Computed values

scandium chromate (Sc2Cr3O12) (Ia-3d) by r2SCAN, Reuss's bound at 300 K -> r2SCAN-calculated K_Reuss at 300 K 44.7 GPa
Pr2Ni5B4 (C2/m) by r2SCAN, Reuss's bound at 300 K -> r2SCAN-calculated K_Reuss at 300 K 145.4 GPa